Computed values

crystal & space group & functional & remark & result \\
\hline
In5GaP2Sb4 & Cm & PET-MAD-S 1.6+D3(BJ) (machine-learned potential) & - & cell volume V 724.0 Å³; number of atoms in the cell 24 \\
YPdTl & P-62m & r²SCAN & - & cell volume V (Z = 3) 199.3 Å³; volume per atom 22.15 Å³ \\
rhombohedral Fe-Rh compound Fe3Rh & R-3m & r²SCAN & - & cell volume V (hexagonal axes, 12 atoms) 152.3 Å³; volume per atom 12.69 Å³ \\
tetragonal Al4NAs2Bi & I-4 & r2SCAN+SOC & - & cell volume V 329.8 Å³; number of formula units Z 2 \\
monoclinic hafnium titanium vanadium nitride Hf4TiVN4 & Cm & HSE & - & cell volume V (20 atoms) 253.8 Å³ \\
K5Sr2Sb3 & I4/mmm & GGA-PBE & - & cell volume V 849.3 Å³; number of formula units Z 2 \\
cubic barium indium oxide Ba3InO & Pm-3m & HSE & - & cell volume V 167.2 Å³; number of formula units Z 1 \\
rhombohedral cesium scandium plutonium oxide Cs2ScPu3O12 & R-3m & r²SCAN & - & cell volume V (hexagonal axes, Z = 3) 963.9 Å³ \\
ZnHfN2 & P3m1 & HISS & - & cell volume V 47.86 Å³; number of atoms in the cell 4; volume per atom 11.97 Å³ \\
orthorhombic CsKTeS2 & Cmc21 & r2SCAN+rVV10 & - & cell volume V 654.0 Å³; number of atoms in the cell 20; volume per atom 32.70 Å³ \\
cubic Co-In compound Co7In & Fm-3m & HSE & doubtful: the cell isn't fully relaxed & cell volume V 402.7 Å³; number of atoms in the cell 32 \\
trigonal NiPTe & P3m1 & DFT-LDA & - & cell volume V (Z = 1) 52.05 Å³ \\